First-principles data

According to r2SCAN, AlFeTa (Amm2) has a computed band-gap energy of 0.00 eV.